With PBEsol, we obtain for Mg₃ZnO₄ (P4/mmm) (-1.5% uniaxial strain parallel to [100]) a volume per atom of 9.4 Å^3/atom.
With r2SCAN+rVV10, we obtain for zirconium triselenide (001) with a silver indium telluride (110) overlayer a W_sep of 0.214 J m-2, a minimum interfacial distance of 3.74 Å and an interfacial dipole shift of 0.0292 eV.
Calculations on Y3Rh9Sn3As2 (P-62m) with r²SCAN yield a reflectance at 450 nm of 48 %, a reflectance at 550 nm of 50 %, a reflectance at 633 nm of 54 % and a reflectance at 650 nm of 55 %.
With r²SCAN, we obtain for α-copper(II) pyroarsenate a valence-band hole effective mass at an angle of 16° to a of 2.1 m_e and a hole effective mass at 16° from the normal to the ab plane of 12 m_e.
Calculations on Sr₂Mg₃Al (R3̄m) with r²SCAN yield a ratio of absorption cross-section to particle volume for a small sphere suspended in water at wavelengths of 400 to 700 nm of 31 μm²/μm³ and a ratio of absorption cross-section to particle volume for a small sphere suspended in water at wavelengths of 700 to 1350 nm of 4.4 μm²/μm³.
With r2SCAN+rVV10, we obtain for Ni₄Ga₃Sb (R3) a rigidity modulus of 35 GPa and a modulus of elasticity in tension of 98 GPa.
Calculations on zinc monoantimonide (010) with an aluminum (111) overlayer, fit 3 with r2SCAN+rVV10 (remark: this method failed a lab check: work of separation) yield a W_sep of 1.08 J m-2.
Calculations on a-Si₀.₆₇Al₀.₃₃O₁.₀₇₆N₀.₅₀₆ with r²SCAN (remark: a learned potential made the glass) yield an energy of formation of -2.302 eV per atom.
Calculations on KIrS₂ (R3̄m) with optB88-vdW yield an elastic stiffness constant C13 of 48.10 GPa, an elastic stiffness constant C33 of 93.97 GPa, an elastic stiffness constant C44 of 42.72 GPa, a νH of 0.263, a longitudinal wave velocity of the polycrystalline aggregate of 4.734 km s⁻¹ and a speed of sound (shear waves, polycrystal) of 2.687 km s⁻¹.
Calculations on a-(B₂O₃)₀.₅₂(Al₂O₃)₀.₄₈ with r2SCAN+rVV10 (remark: a learned potential made the glass) yield a mass density (ρ) of 2.496 g/cm3, a modulus of elasticity in tension of 87.173 GPa, an average cation CN of 3.792, a mean bond distance of 1.627 Å and a formation energy E_f of -2.832 eV per atom.
Calculations on Ca₁₀(AsO₄)₆S (P3̄) with r²SCAN yield an average Bader charge of Ca of 1.64 e, an average Bader charge of As of 2.80 e, an average Bader charge of O of -1.32 e and an average Bader charge of S of -1.52 e.
With r²SCAN, we obtain for CaRu₂Si₂ (Fddd) an ε2^inter(3 eV) of 12 and an ε2^inter(5 eV) of 6.1.